r²SCAN run on Sr3Pd3Si [C2/m] finished: nearest neighbours (Pd–Si) = 2.42 Å, nearest neighbours (Pd–Pd) = 2.76 Å, nearest neighbours (Sr–Pd) = 3.03 Å
r2SCAN+rVV10 shifted to the HSE06 gap run on tetragonal cesium strontium magnesium arsenide Cs2SrMgAs2 [P-4m2] finished: refractive index at long wavelengths = 2.52, electronic permittivity = 6.37, refractive index at 589 nm = 2.99, birefringence at long wavelengths = 0.018, birefringence at 589 nm = 0.039, onset of direct absorption at 1 per μm = 2.12 eV
r²SCAN run on monoclinic copper zinc germanide Cu6Zn5Ge [P2/m] finished: reflectance (450 nm) = 60 %, reflectance (550 nm) = 69 %, reflectance (633 nm) = 74 %, reflectance (650 nm) = 75 %
r²SCAN run on orthorhombic titanium nickel arsenide TiNiAs [Pnma] finished: phonon energy below which half of the resistivity at 77 K lies = 15 meV
r2SCAN+U run on Ni0.5Co0.5TiO3 [R-3], random alloy finished: energy of formation = -2.49 eV/atom
r2SCAN+rVV10 run on tetragonal K2AsBr5 [I4mm] finished: electron mass (in the ab plane) = 0.52 m_e, electron mass (along c) = 0.83 m_e
r²SCAN run on tetragonal vanadium germanide V3Ge [P4/mmm] finished: resistivity times mean free path, ρλ (in the basal plane) = 9.498 10⁻¹⁶ Ω m², resistivity times mean free path, ρλ (along c) = 8.060 10⁻¹⁶ Ω m²
LDA run on rhombohedral MgZnSSe [R3m] finished: energy of formation = -1.05 eV/atom
r²SCAN run on NaAg2 [Fd-3m] finished: phonon energy below which half of the resistivity at 77 K lies = 8.7 meV
HSE06 with spin–orbit coupling run on rhombohedral Ba2PCl [R-3m], hole-type charge carriers finished: Seebeck coefficient at 600 K (doping 1e+18 per cm³) = 818 μV/K, Seebeck coefficient at 600 K (doping 1e+19 per cm³) = 620 μV/K, Seebeck coefficient at 600 K (doping 1e+20 per cm³) = 422 μV/K, Seebeck coefficient at 600 K (doping 1e+21 per cm³) = 226 μV/K
r²SCAN run on tetragonal intermetallic NbMoPt14 [P4/mmm] finished: states at the Fermi level = 0.82 per eV per atom
r²SCAN run on tetragonal vanadium nickel phosphide V5Ni4P4 [I4/m] finished: elastic constant (C11) = 368 GPa, elastic constant (C12) = 137 GPa, elastic constant (C13) = 166 GPa, elastic constant (C33) = 372 GPa, elastic constant (C44) = 125 GPa, elastic constant (C66) = 118 GPa
r²SCAN run on V2Co2Ir2ZnAl [P-4m2] finished: states at Fermi level with spin-orbit coupling = 0.68 per eV per atom, cohesive energy with spin-orbit coupling = 5.04 eV/atom
r²SCAN run on rhombohedral intermetallic Pd6Bi [R-3m] finished: mean Bader charge (Pd) = -0.12 e, mean Bader charge (Bi) = 0.72 e
r2SCAN+rVV10 run on In19Te81 glass (at.%) (remark: a learned potential made the glass) finished: density = 5.745 g/cm³, mean coordination = 2.82, mean bond length = 2.870 Å, formation energy = -0.0845 eV/atom
r²SCAN run on orthorhombic ordered AlAs0.25P0.75 [Pmm2] (remark: doubtful) finished: hole mass (harmonic mean over directions) = 0.364 m_e
r²SCAN run on cubic intermetallic La3Rh4Ga4 [I-43m] finished: colour CIELAB (L*) = 75, colour CIELAB (a*) = -3, colour CIELAB (b*) = -1, colour CIELAB (C*) = 3
HSE06 run on monoclinic europium tin sulfide EuSnS2 [P21/c] finished: computed band gap = 1.40 eV
LDA run on cubic Sb2Ga2PAs3 [F-43m] finished: density of states within about 0.4 eV of the Fermi level = 0.523 states/eV per atom
PBEsol run on monoclinic scandium telluride Sc2Te3 [C2/c] finished: density of states within about 0.2 eV of the Fermi level = 0.079 states/eV per atom
r2SCAN with spin-orbit coupling run on Sc2MgHg [Fm-3m] finished: inversion energy by r2SCAN (negative if inverted) = -0.32 eV
AM05 run on monoclinic sodium silver gold fluoride Na3Ag2AuF6 [C2/m] finished: transverse speed of sound in a polycrystal = 1.334 km/s, elastic Debye temperature = 179.8 K
r2SCAN with HSE06 band edges run on triclinic strontium molybdenum nitride SrMoN3 [P1], Mo monovacancy, 1a (0.48, 0.51, 0.98) (remark: further charges may be stable) finished: unpaired electrons (charge +4) = 0.00, unpaired electrons (charge +3) = 1, unpaired electrons (charge +1) = 1
PBEsol run on hexagonal Sr2Si3Al [P-6m2] finished: phonon-limited resistivity at 300 K = 37.6 μΩ cm
r²SCAN run on cubic Ba3As4O12 [Im-3m] finished: volume = 12.5 Å³/atom
r²SCAN run on cubic intermetallic Ca3YAu4 [Im-3m] finished: colour CIELAB (L*) = 70, colour CIELAB (a*) = 21, colour CIELAB (b*) = 1, colour CIELAB (C*) = 21
r²SCAN run on Ca4AuSn3 [P4/mmm], (110) surface, ending in Ca4AuSn3 over Ca4AuSn3 finished: tensile surface stress averaged over directions = 1.3 N/m
r2SCAN+U run on MnAlTeO6 [C2/c] finished: sizes of spin moments (with spin-orbit coupling, Mn) = 3.46 μB, net spin moment (with spin-orbit coupling) = 4.00 μB per formula unit
r²SCAN run on orthorhombic ScZr2NiIr2Al3 [Amm2] finished: states at the Fermi level per eV per atom of its element (Sc 3d) = 0.69, states at the Fermi level per eV per atom of its element (Zr 4d) = 0.66, states at the Fermi level per eV per atom of its element (Ni 3d) = 0.42, states at the Fermi level per eV per atom of its element (Ir 5d) = 0.40, states at the Fermi level per eV per atom of its element (Al 3p) = 0.47
r²SCAN run on SrPt4Zn8 [I4/mmm] finished: interband ε2 (3 eV) = 7.5, interband ε2 (5 eV) = 5.8
r²SCAN run on YRhF6 [R-3] finished: rms displacement at 298 K (Y, c) = 0.088 Å, rms displacement at 298 K (Y, perpendicular to c) = 0.099 Å, rms displacement at 298 K (Rh, c) = 0.077 Å, rms displacement at 298 K (Rh, perpendicular to c) = 0.088 Å, rms displacement at 298 K (F, c) = 0.132 Å, rms displacement at 298 K (F, perpendicular to c) = 0.131 Å
r²SCAN run on monoclinic palladium gold fluoride PdAuF6 [P21/c] finished: largest spin moment within a sphere = 0.52 μB, mean spin splitting in the top 1 eV of filled states = 0.012 eV, mean spin splitting in the bottom 1 eV of empty states = 0.027 eV, best other order less best altermagnet = 0.5 meV per magnetic atom